* Hf4TaFe5 [P4/mmm]: r2SCAN largest sphere-integrated spin magnetisation 1.35 Bohr magnetons
* Ti5In [P-62m, hexagonal]: PBEsol density of electronic states g(E) within roughly 0.2 eV on either side of the Fermi level 0.927 states/eV per atom, Hill shear modulus 52.39 GPa, polycrystalline Young's modulus (Hill) 137.1 GPa, C11 188.3 GPa, C12 88.73 GPa, C13 75.77 GPa
* Ag2CuTeSe4 [I-4, tetragonal]: r²SCAN+rVV10 R at λ = 450 nm 35 %, R at λ = 550 nm 38 %, R at λ = 633 nm 43 %, R at λ = 650 nm 44 %
* BaZnO2 [P3121, trigonal], (01-12)-oriented surface: HSE06, as a correction to r²SCAN surface ionisation potential at the HSE06 level 5.84 eV, depth of the HSE06 conduction band minimum below the vacuum level 1.90 eV
* ZnBeSe2 [Pmc21, orthorhombic]: r2SCAN zinc electric field gradient (Vzz) -1.12 ×10²¹ V/m², η of the EFG at Zn 0.11, unsigned quadrupole coupling constant (QCC) of Zn 3.31 MHz, highest pure quadrupole resonance frequency of zinc 0.991 MHz, beryllium electric field gradient (Vzz) 0.058 ×10²¹ V/m², η of the EFG at Be 0.83
* Cr2Fe2PtNi3 [I4mm]: PET-OMat-S (machine-learned potential) formation energy per atom -0.04 eV atom⁻¹
* CaLaPd4Sn2 [P-6m2]: r2SCAN 5s-projected electron count per Sn site in the occupied bands 1.4, occupied Sn 5s band center relative to the Fermi level -7.78 eV, 5p-projected electron count per Sn site in the occupied bands 2.9, occupied Sn 5p band center relative to the Fermi level -2.83 eV
* Zr6CO [P-31c, trigonal]: r2SCAN 4d-projected local density of states at the Fermi level per eV per zirconium atom 0.59, 2p-projected local density of states at the Fermi level per eV per carbon atom 0.099, 2p-projected local density of states at the Fermi level per eV per oxygen atom 0.040
* Na4Ni3Sb2O10 [C2/m, monoclinic]: HSE06 theoretical energy band gap 3.77 eV
* MoCo [P21/m, monoclinic], (001)-oriented surface: r2SCAN specific surface energy 2.48 J/m2
* Rh4PdPt5 [P4/mmm, tetragonal]: r2SCAN formation energy per atom -0.03 eV atom⁻¹
* BiCdSe2I [C2/m, monoclinic]: r²SCAN+rVV10 average self-force constant of Bi 94 N/m, average self-force constant of Cd 58 N/m, average self-force constant of Se 93 N/m, average self-force constant of I 49 N/m
* ZnGaPS [R3m]: r2SCAN ΔE_hull 25 meV/atom, E_coh 3.39 eV atom⁻¹, calculated density 4.12 g cm⁻³
* FrKS [P4/nmm, tetragonal]: r²SCAN+rVV10 theoretical energy band gap 2.47 eV
* AgZnF3 [R-3, rhombohedral], neutral F vacancy (V_F), F-rich regime: r2SCAN unrelaxed E_form 4.88 eV
* monoclinic tantalum trisulfide (10-1)/cubic titanium nitride (100) stack: r²SCAN+rVV10 ideal work of separation 0.81 J/m2, shortest interatomic distance across the interface 2.48 Å, junction contact potential 2.06 eV
* Th2RuB10 [Pbam, orthorhombic]: r2SCAN ⟨V_Bader⟩(Th) 19.5 Å³, ⟨V_Bader⟩(Ru) 15.2 Å³, ⟨V_Bader⟩(B) 8.4 Å³
* 21R-SiC [R3m, rhombohedral], T = 300 K: r2SCAN a-axis κph within one 100 nm crystallite 98 W/(m·K), b-axis κph within one 100 nm crystallite 98 W/(m·K), c-axis lattice thermal conductivity of a single 100 nm grain 63 W/(m·K)
* Be2SnGeP2As2 [C2]: HSE06 formation energy per atom -0.27 eV atom⁻¹
* LiTiPdAl [F-43m, cubic]: SCAN directional harmonic mean hole mass ⟨1/mh*⟩⁻¹ 1.083 m₀
* Sc(TeO3)Cl [Pnma, orthorhombic]: r2SCAN ΔE_hull 0.0 meV/atom, E_coh 4.92 eV atom⁻¹, calculated density 4.09 g cm⁻³, DFT+SOC formation energy -2.224 eV atom⁻¹
* KHf2(AsO4)3 [R-3c, rhombohedral]: r2SCAN valence-band separation Ev1 − Ev2 0.00 eV
* AlW2MoO8 [P2/c, monoclinic]: r²SCAN+U ΔE_hull 66 meV/atom, calculated density 7.91 g cm⁻³
* ordered In0.2Ga0.8Sb [R3m, rhombohedral], T = 300 K: r²SCAN+rVV10 lattice thermal conductivity κL 15 W/(m·K), lattice thermal conductivity κl in the absence of isotopic disorder 15 W/(m·K), lattice thermal conductivity at a grain size of 100 nm 6.2 W/(m·K), phonon thermal diffusivity Dph 11 mm²/s, constant-volume volumetric heat capacity ρc_v 1.33 MJ/(m³ K), heat-capacity-weighted anharmonic phonon linewidth as a percentage of frequency 0.62; vs experiment: In0.2Ga0.8Sb (alloy, F-43m): thermal conductivity = 0.068 W/(cm K) (polycrystal, 300 K)